Computed values

trigonal KCaYCl₆ (P3̄1c)
functional: r2SCAN+rVV10
volume: 30.4 Å³ per atom

Cs2CeFe2O6 (R-3m)
functional: r2SCAN+U
calculated least direct gap: 1.68 eV

Mg2MnWO6 (P21/c)
functional: PET-OMat-S (machine-learned potential)
elastic Debye temperature: 488.7 K

Ti2CrN3 (I4/mmm)
functional: LDA
volume: 8.8 Å³ per atom

Bi3B6O14 (P1)
functional: r2SCAN
magnetisation: 0.048 T

tetragonal CaSnF₄ (P4/mmm)
functional: r2SCAN
volume: 14.9 Å³ per atom

tetragonal VRuCo₂ (P4/mmm)
functional: PBEsol
lattice constant a: 3.555 Å
lattice constant c: 3.606 Å
density: 9.832 g/cm³
mean distance to the nearest neighbour: 2.514 Å

triclinic SrCa₃Ni (P1̄)
functional: r2SCAN+rVV10
nearest neighbours (Ni–Ni): 2.35 Å
nearest neighbours (Ca–Ni): 2.84 Å
nearest neighbours (Sr–Ni): 2.97 Å

IrCoAl₂, slab cut parallel to the (110) plane, approximately 10 Å thick
functional: r2SCAN
remark: doubtful
work function: 5.00 eV

Ni3S4 (C2/m)
functional: r2SCAN
magnetic moment: 0.03 μB per atom

orthorhombic Ta₂NbC₃(001) slab (Immm), terminated by a half-occupied layer of NbC, with TaC beneath
functional: r2SCAN
outer atoms move out from slab middle (Nb): -0.27 Å
outer atoms move out from slab middle (C): -0.07 Å

hexagonal CaAuAl (P6̄2m)
functional: r2SCAN
states at the Fermi level: 0.53 per eV per atom

tetragonal Mg₂AlSn (I4/mmm)
functional: r2SCAN
reflectance (450 nm): 77 %
reflectance (550 nm): 76 %
reflectance (633 nm): 79 %
reflectance (650 nm): 77 %

tetragonal MgMnCu₂N (P4/mmm)
functional: r2SCAN
density of states within about 0.4 eV of the Fermi level: 0.346 states/eV per atom
largest spin moment on one atom: 3.140 μB

rhombohedral SrAg₄Sb₂ (R3̄m)
functional: r2SCAN + SOC
remark: The undoped crystal's own electrons and holes change the coefficient by 10 μV/K or more up to 10²¹ per cm³ at 300 K, up to 10²¹ at 600 K and up to 10²¹ at 900 K, and the second set's often at heavier doping and lower temperature too. Those values, of which some even have their sign reversed, hang on the overlap, and on giving electrons and holes the same relaxation time. r2SCAN can close a real gap. HSE06 gives these bands no gap
undoped Seebeck coefficient with scattering by density of states (600 K): 4 μV/K
undoped Seebeck coefficient with scattering by density of states (900 K): 1 μV/K

spinel CdIn₂O₄ (Fd3̄m)
functional: r2SCAN
lowest optical phonon at the zone centre (negative if imaginary): 86.52 cm⁻¹
mean lattice thermal conductivity at 300 K: 16.51 W/(m K)
mean lattice thermal conductivity at 300 K with a single isotope of each element: 16.65 W/(m K)

tetragonal CdTiO₃ (I4/mcm)
functional: vdW-DF-C09
hole mass (harmonic mean over directions): 1.702 m_e

cubic Ta₃Cr₃C (Fd3̄m)
functional: r2SCAN
states at the Fermi level: 0.14 per eV per atom

rhombohedral GeSb₂Te₄ (R3m), T/K = 300
functional: r2SCAN+rVV10
median speed (heat carriers along the worst direction): 0.72 km/s
median lifetime (heat carriers along the worst direction): 25 ps

monoclinic Sc₆As₃Se₂S (C2/m)
functional: r2SCAN
elastic constant (C11): 195 GPa
elastic constant (C12): 35.1 GPa
elastic constant (C13): 37.6 GPa
elastic constant (C22): 169 GPa
elastic constant (C23): 69.9 GPa
elastic constant (C33): 163 GPa

TiPt4 (P4/mmm)
functional: r2SCAN
remark: metallic, and in good metals electrons carry most of the heat
bulk over shear modulus: 2.48
longitudinal sound speed: 4.65 km/s
transverse sound speed: 2.38 km/s
mean sound speed: 2.67 km/s
Debye temperature: 321 K
minimum lattice thermal conductivity: 0.86 W/(m K)

monoclinic Y₂CuB₄O₁₀ (P2₁/c)
functional: r2SCAN+U
magnetic moment: 0.06 μB per atom

trigonal CdHg₃Zn₄Te₈ (P3m1)
functional: r2SCAN+rVV10
formation energy: -0.36 eV per atom

Sr₂In₂O₅, slab cut parallel to the (100) plane, about 14 Å thick, orientation given in the ordered crystal's axes, with lead in place of the outermost strontium
functional: HSE06
calculated band gap: 2.99 eV